- Pb3Bi2Si3O12 (P21): r²SCAN cell volume V (Z = 2) 599.6 Å³